DFT results

When AuNb2 [P4/nmm, No. 129] is calculated with r²SCAN, the mean interband ε2 from 800 to 2500 nm is 35. When Ni6NbTi [P-6m2, No. 187] is calculated with r²SCAN, the electrons per atom (filled shells, Ti 3d) is 2.9, the band centre from the Fermi level (filled shells, Ti 3d) is -2.82 eV, the electrons per atom (filled shells, Nb 4d) is 4.4, the band centre from the Fermi level (filled shells, Nb 4d) is -3.58 eV, the electrons per atom (filled shells, Ni 3d) is 8.8 and the band centre from the Fermi level (filled shells, Ni 3d) is -2.40 eV. We ran r²SCAN on D0a Ni3Mo and found that its formation energy is -0.05 eV/atom. In experiments on unstrained NiPSe3 (C2/m), the optical gap is 1.2 eV. We ran HSE12s on NiPSe3 [C2/m, No. 12] (+1.2% biaxial strain in the (001) plane) (remark: not the ground state) and found that its calculated band gap is 2.09 eV. When RuCo2Cr [P4/mmm, No. 123] is calculated with r²SCAN+SOC, the orbital moments (spins along c, Cr) is -0.008 μB, the orbital moments (spins along c, Co) is 0.074 μB, the orbital moments (spins along a, Cr) is -0.003 μB and the orbital moments (spins along a, Co) is 0.076 μB. We ran OFR2 on CuZrF6 [P-3] and found that its density of states within about 0.4 eV of the Fermi level is 0.270 states/eV per atom, its spin polarisation near the Fermi level is -99.82 % and its largest spin moment on one atom is 0.740 μB. We ran r²SCAN with HSE06 band edges on C on O's site in CaTe3O8 [C2/c] (site 8f at 0.1 0.24 0.12, in the growth that favours it most) and found that its formation energy with Fermi level at valence band top (charge +2) is 2.88 eV, its formation energy with Fermi level at valence band top (charge +1) is 5.17 eV, its formation energy with Fermi level at valence band top (charge -1) is 10.06 eV and its formation energy with Fermi level at valence band top (charge -2) is 12.29 eV. We ran SevenNet-0 (machine-learned potential) on NiRuSc2 [P4/mmm, No. 123] (at 20 GPa) and found that its lowest optical phonon at the zone centre (negative if imaginary) is 76.07 cm⁻¹. We ran r²SCAN on AlMo3V4 [P4/mmm, No. 123] and found that its field gradient Vzz (V) is 2.03 ×10²¹ V/m², its field gradient's asymmetry (V) is 0.93, its quadrupole coupling size (V) is 2.55 MHz, its highest NQR line (V) is 0.496 MHz, its field gradient Vzz (Al) is -0.16 ×10²¹ V/m² and its field gradient's asymmetry (Al) is 0.00. When AlFeCrW [F-43m, No. 216] is calculated with r²SCAN, the states at the Fermi level is 0.48 per eV per atom. When Ca5GeSb2 [Pnma, No. 62] is calculated with r²SCAN+rVV10, the electron density of states mass is 0.82 m_e, the effective density of conduction states at 300 K is 1.9e+19 per cm³, the distance to the next conduction band is 0.15 eV, the hole mass is 0.64 m_e, the hole density of states mass is 1.1 m_e and the effective density of valence states at 300 K is 2.9e+19 per cm³. We ran HSE06, as a correction to r²SCAN+rVV10 on the (01-11) surface of Dy2O2S [P-3m1] (remark: 4f levels left out) and found that its surface ionisation energy by HSE06 at the most stable face is 6.03 eV and its surface electron affinity by HSE06 is 1.94 eV. When CH3F [P2_1/c, No. 14] is calculated with DD-RSH-CAM, the calculated band gap is 13.25 eV. When CoKF4 [Cmcm, No. 63] is calculated with HSE, the sizes of the largest moments within atomic spheres (Co) is 3.15 μB and the sizes of the largest moments within atomic spheres (F) is 0.15 μB. We ran r²SCAN on CoRh3 [P63/mmc] and found that its states at the Fermi level is 0.78 per eV per atom. When a vacant germanium site in AuGeAs [C2, No. 5] is calculated with r²SCAN with HSE06 band edges (remark: further charges may be stable), the transition level above valence band (0/-1) is 0.40 eV and the transition level below conduction band (0/-1) is 0.05 eV.